DFT results

[HSE06 + spin-orbit coupling] Ca₃P₆O₆N₈ [P-3], holes: Seebeck coefficient at 900 K (doping 1e+18 per cm³) = 710 μV/K, Seebeck coefficient at 900 K (doping 1e+19 per cm³) = 511 μV/K, Seebeck coefficient at 900 K (doping 1e+20 per cm³) = 313 μV/K, Seebeck coefficient at 900 K (doping 1e+21 per cm³) = 118 μV/K
[HSE06 + spin-orbit coupling] YGeF7 [P21], electrons: Seebeck coefficient at 900 K (doping 1e+18 per cm³) = -601 μV/K, Seebeck coefficient at 900 K (doping 1e+19 per cm³) = -404 μV/K, Seebeck coefficient at 900 K (doping 1e+20 per cm³) = -213 μV/K, Seebeck coefficient at 900 K (doping 1e+21 per cm³) = -59 μV/K
[r²SCAN + spin-orbit coupling] Ba₃Ti₂O₇ [Fmm2], electrons in the conduction band: Seebeck coefficient at 900 K (doping 1e+18 per cm³) = -713 μV/K, Seebeck coefficient at 900 K (doping 1e+19 per cm³) = -515 μV/K, Seebeck coefficient at 900 K (doping 1e+20 per cm³) = -317 μV/K, Seebeck coefficient at 900 K (doping 1e+21 per cm³) = -130 μV/K
[r²SCAN + spin-orbit coupling] Na₂HgO₂ [I4/mmm], holes: Seebeck coefficient at 900 K (doping 1e+18 per cm³) = 869 μV/K, Seebeck coefficient at 900 K (doping 1e+19 per cm³) = 670 μV/K, Seebeck coefficient at 900 K (doping 1e+20 per cm³) = 472 μV/K, Seebeck coefficient at 900 K (doping 1e+21 per cm³) = 275 μV/K
[r²SCAN + spin-orbit coupling] thallium cadmium trichloride (TlCdCl₃) [Pnma], electrons in the conduction band: Seebeck coefficient at 900 K (doping 1e+18 per cm³) = -641 μV/K, Seebeck coefficient at 900 K (doping 1e+19 per cm³) = -443 μV/K, Seebeck coefficient at 900 K (doping 1e+20 per cm³) = -245 μV/K, Seebeck coefficient at 900 K (doping 1e+21 per cm³) = -78 μV/K
[HSE06 + spin-orbit coupling] trihafnium tetranitride (Hf₃N₄) [C2/m], holes: Seebeck coefficient at 900 K (doping 1e+18 per cm³) = 736 μV/K, Seebeck coefficient at 900 K (doping 1e+19 per cm³) = 537 μV/K, Seebeck coefficient at 900 K (doping 1e+20 per cm³) = 341 μV/K, Seebeck coefficient at 900 K (doping 1e+21 per cm³) = 162 μV/K
[HSE06 + spin-orbit coupling] SrZn(CO₃)₂ [R-3], holes: Seebeck coefficient at 900 K (doping 1e+18 per cm³) = 861 μV/K, Seebeck coefficient at 900 K (doping 1e+19 per cm³) = 663 μV/K, Seebeck coefficient at 900 K (doping 1e+20 per cm³) = 464 μV/K, Seebeck coefficient at 900 K (doping 1e+21 per cm³) = 267 μV/K
[HSE06 + spin-orbit coupling] AgAsO₃ [R-3], electrons in the conduction band: Seebeck coefficient at 900 K (doping 1e+18 per cm³) = -482 μV/K, Seebeck coefficient at 900 K (doping 1e+19 per cm³) = -287 μV/K, Seebeck coefficient at 900 K (doping 1e+20 per cm³) = -117 μV/K
[r²SCAN + spin-orbit coupling] CaPtP [Pmc21], electrons (remark: The undoped crystal's own electrons and holes change the coefficient by 10 μV/K or more up to 10²⁰ per cm³ at 300 K, up to 10²⁰ at 600 K and up to 10²¹ at 900 K, and the second set's often at heavier doping and lower temperature too. Those values hang on the overlap, and on giving electrons and holes the same relaxation time. r2SCAN can close a real gap. HSE06 gives these bands no gap): Seebeck coefficient at 900 K (doping 1e+18 per cm³) = -43 μV/K, Seebeck coefficient at 900 K (doping 1e+19 per cm³) = -44 μV/K, Seebeck coefficient at 900 K (doping 1e+20 per cm³) = -61 μV/K, Seebeck coefficient at 900 K (doping 1e+21 per cm³) = -104 μV/K
[HSE06 + spin-orbit coupling] Ag2MgGeS4 [Pmn21], holes: Seebeck coefficient at 900 K (doping 1e+18 per cm³) = 725 μV/K, Seebeck coefficient at 900 K (doping 1e+19 per cm³) = 526 μV/K, Seebeck coefficient at 900 K (doping 1e+20 per cm³) = 331 μV/K, Seebeck coefficient at 900 K (doping 1e+21 per cm³) = 150 μV/K
[r²SCAN + spin-orbit coupling] CsCl-type thallous iodide, electrons in the conduction band (remark: The undoped crystal's own electrons and holes change the coefficient by 10 μV/K or more up to 10¹⁸ per cm³ at 900 K, and the second set's often at heavier doping and lower temperature too. Those values hang on the gap, and on giving electrons and holes the same relaxation time. r2SCAN usually makes a gap too narrow. HSE06 gives these bands a gap of 1.26 eV): Seebeck coefficient at 900 K (doping 1e+18 per cm³) = -454 μV/K, Seebeck coefficient at 900 K (doping 1e+19 per cm³) = -280 μV/K, Seebeck coefficient at 900 K (doping 1e+20 per cm³) = -116 μV/K
[HSE06 + spin-orbit coupling] BiInS₂ [C2/m], electrons in the conduction band: Seebeck coefficient at 900 K (doping 1e+18 per cm³) = 23 μV/K, Seebeck coefficient at 900 K (doping 1e+19 per cm³) = 21 μV/K, Seebeck coefficient at 900 K (doping 1e+20 per cm³) = 4 μV/K, Seebeck coefficient at 900 K (doping 1e+21 per cm³) = -74 μV/K
[HSE06 + spin-orbit coupling] orthorhombic CuS [Cmcm], electrons: Seebeck coefficient at 900 K (doping 1e+18 per cm³) = 16 μV/K, Seebeck coefficient at 900 K (doping 1e+19 per cm³) = 16 μV/K, Seebeck coefficient at 900 K (doping 1e+20 per cm³) = 17 μV/K, Seebeck coefficient at 900 K (doping 1e+21 per cm³) = 20 μV/K
[HSE06 + spin-orbit coupling] SrSn(PO₄)₂ [C2/c], holes: Seebeck coefficient at 900 K (doping 1e+18 per cm³) = 773 μV/K, Seebeck coefficient at 900 K (doping 1e+19 per cm³) = 574 μV/K, Seebeck coefficient at 900 K (doping 1e+20 per cm³) = 377 μV/K, Seebeck coefficient at 900 K (doping 1e+21 per cm³) = 188 μV/K
[r²SCAN + spin-orbit coupling] melilite-type Sr₂ZnGe₂O₇, electrons in the conduction band: Seebeck coefficient at 900 K (doping 1e+18 per cm³) = -521 μV/K, Seebeck coefficient at 900 K (doping 1e+19 per cm³) = -325 μV/K, Seebeck coefficient at 900 K (doping 1e+20 per cm³) = -146 μV/K
[r²SCAN + spin-orbit coupling] cubic double perovskite lead scandium tantalum oxide, electrons in the conduction band: Seebeck coefficient at 900 K (doping 1e+18 per cm³) = -599 μV/K, Seebeck coefficient at 900 K (doping 1e+19 per cm³) = -401 μV/K, Seebeck coefficient at 900 K (doping 1e+20 per cm³) = -213 μV/K, Seebeck coefficient at 900 K (doping 1e+21 per cm³) = -81 μV/K
[r²SCAN + spin-orbit coupling] Ag2CdSnSe2S2 [Fmm2], holes (remark: The undoped crystal's own electrons and holes change the coefficient by 10 μV/K or more up to 10¹⁹ per cm³ at 600 K and up to 10²⁰ at 900 K, and the second set's often at heavier doping and lower temperature too. Those values, of which some even have their sign reversed, hang on the gap, and on giving electrons and holes the same relaxation time. r2SCAN usually makes a gap too narrow. HSE06 gives these bands a gap of 0.91 eV): Seebeck coefficient at 900 K (doping 1e+18 per cm³) = -113 μV/K, Seebeck coefficient at 900 K (doping 1e+19 per cm³) = 126 μV/K, Seebeck coefficient at 900 K (doping 1e+20 per cm³) = 320 μV/K, Seebeck coefficient at 900 K (doping 1e+21 per cm³) = 160 μV/K
[HSE06 + spin-orbit coupling] HgZnSe₂ [P-4m2], electrons in the conduction band: Seebeck coefficient at 900 K (doping 1e+18 per cm³) = -320 μV/K, Seebeck coefficient at 900 K (doping 1e+19 per cm³) = -149 μV/K
[HSE06 + spin-orbit coupling] LiH₄IO₆·H₂O [P-1], electrons in the conduction band: Seebeck coefficient at 900 K (doping 1e+18 per cm³) = -608 μV/K, Seebeck coefficient at 900 K (doping 1e+19 per cm³) = -410 μV/K, Seebeck coefficient at 900 K (doping 1e+20 per cm³) = -219 μV/K, Seebeck coefficient at 900 K (doping 1e+21 per cm³) = -65 μV/K
[HSE06 + spin-orbit coupling] HgCd₂S₃ [Cc], electrons in the conduction band: Seebeck coefficient at 900 K (doping 1e+18 per cm³) = -392 μV/K, Seebeck coefficient at 900 K (doping 1e+19 per cm³) = -205 μV/K, Seebeck coefficient at 900 K (doping 1e+20 per cm³) = -72 μV/K
[r²SCAN + spin-orbit coupling] MgCd₄O₅ [I-4], electrons in the conduction band (remark: The undoped crystal's own electrons and holes change the coefficient by 10 μV/K or more up to 10¹⁸ per cm³ at 900 K, and the second set's often at heavier doping and lower temperature too. Those values hang on the gap, and on giving electrons and holes the same relaxation time. r2SCAN usually makes a gap too narrow. HSE06 gives these bands a gap of 1.62 eV): Seebeck coefficient at 900 K (doping 1e+18 per cm³) = -309 μV/K, Seebeck coefficient at 900 K (doping 1e+19 per cm³) = -223 μV/K, Seebeck coefficient at 900 K (doping 1e+20 per cm³) = -88 μV/K
[r²SCAN + spin-orbit coupling] Sr₂Ti₃O₈ [C2/m], holes: Seebeck coefficient at 900 K (doping 1e+18 per cm³) = 840 μV/K, Seebeck coefficient at 900 K (doping 1e+19 per cm³) = 642 μV/K, Seebeck coefficient at 900 K (doping 1e+20 per cm³) = 444 μV/K, Seebeck coefficient at 900 K (doping 1e+21 per cm³) = 250 μV/K
[HSE06 + spin-orbit coupling] Pd₃PtS₄ [P4₂/m], electrons in the conduction band: Seebeck coefficient at 900 K (doping 1e+18 per cm³) = -262 μV/K, Seebeck coefficient at 900 K (doping 1e+19 per cm³) = -390 μV/K, Seebeck coefficient at 900 K (doping 1e+20 per cm³) = -222 μV/K, Seebeck coefficient at 900 K (doping 1e+21 per cm³) = -105 μV/K
[HSE06 + spin-orbit coupling] HgCdTe₂ [I-42d], holes: Seebeck coefficient at 900 K (doping 1e+18 per cm³) = 27 μV/K, Seebeck coefficient at 900 K (doping 1e+19 per cm³) = 378 μV/K, Seebeck coefficient at 900 K (doping 1e+20 per cm³) = 210 μV/K, Seebeck coefficient at 900 K (doping 1e+21 per cm³) = 81 μV/K
[DFT-HSE06] DyAgTe₂ [P-42₁m], holes: Seebeck coefficient at 900 K (doping 1e+18 per cm³) = 588 μV/K, Seebeck coefficient at 900 K (doping 1e+19 per cm³) = 394 μV/K, Seebeck coefficient at 900 K (doping 1e+20 per cm³) = 228 μV/K, Seebeck coefficient at 900 K (doping 1e+21 per cm³) = 126 μV/K
[r²SCAN + spin-orbit coupling] AgMgVO4 [Pnma], electrons: Seebeck coefficient at 900 K (doping 1e+18 per cm³) = -852 μV/K, Seebeck coefficient at 900 K (doping 1e+19 per cm³) = -654 μV/K, Seebeck coefficient at 900 K (doping 1e+20 per cm³) = -456 μV/K, Seebeck coefficient at 900 K (doping 1e+21 per cm³) = -261 μV/K
[HSE06 + spin-orbit coupling] Ruddlesden-Popper rubidium tetrachlorocadmate, holes: Seebeck coefficient at 900 K (doping 1e+18 per cm³) = 797 μV/K, Seebeck coefficient at 900 K (doping 1e+19 per cm³) = 598 μV/K, Seebeck coefficient at 900 K (doping 1e+20 per cm³) = 401 μV/K, Seebeck coefficient at 900 K (doping 1e+21 per cm³) = 205 μV/K
[HSE06 + spin-orbit coupling] Ag₂SiSe₃ [Cc], electrons in the conduction band: Seebeck coefficient at 900 K (doping 1e+18 per cm³) = -444 μV/K, Seebeck coefficient at 900 K (doping 1e+19 per cm³) = -252 μV/K, Seebeck coefficient at 900 K (doping 1e+20 per cm³) = -98 μV/K
[r²SCAN + spin-orbit coupling] chalcopyrite copper aluminum selenide, electrons in the conduction band: Seebeck coefficient at 900 K (doping 1e+18 per cm³) = -406 μV/K, Seebeck coefficient at 900 K (doping 1e+19 per cm³) = -218 μV/K, Seebeck coefficient at 900 K (doping 1e+20 per cm³) = -92 μV/K
[r²SCAN + spin-orbit coupling] w-boron nitride, holes: Seebeck coefficient at 900 K (doping 1e+18 per cm³) = 690 μV/K, Seebeck coefficient at 900 K (doping 1e+19 per cm³) = 492 μV/K, Seebeck coefficient at 900 K (doping 1e+20 per cm³) = 297 μV/K, Seebeck coefficient at 900 K (doping 1e+21 per cm³) = 128 μV/K
[HSE06 + spin-orbit coupling] K₂NaGaP₂ [Ibam], holes: Seebeck coefficient at 900 K (doping 1e+18 per cm³) = 811 μV/K, Seebeck coefficient at 900 K (doping 1e+19 per cm³) = 612 μV/K, Seebeck coefficient at 900 K (doping 1e+20 per cm³) = 414 μV/K, Seebeck coefficient at 900 K (doping 1e+21 per cm³) = 220 μV/K
[HSE06 + spin-orbit coupling] BiCuSnS₄ [Imma], electrons in the conduction band: Seebeck coefficient at 900 K (doping 1e+18 per cm³) = -123 μV/K, Seebeck coefficient at 900 K (doping 1e+19 per cm³) = -160 μV/K, Seebeck coefficient at 900 K (doping 1e+20 per cm³) = -148 μV/K